First-principles data

- Hg3S4Zn (P-43m), missing S atom: DD-RSH-CAM transition level above valence band (+2/0) 1.01 eV, transition level below conduction band (+2/0) 0.28 eV
- TlUBr4 (C2/c): r²SCAN+U sizes of spin moments (with spin-orbit coupling, U) 2.59 μB, net spin moment (with spin-orbit coupling) 2.91 μB per formula unit
- W3Ta4Mo5 (Imm2): EAM (force field) volume 16 Å³ per atom
- NaAlTe2 (I-42d): PET-MAD-S 1.6 (machine-learned potential) lowest optical phonon at the zone centre (negative if imaginary) 38.64 cm⁻¹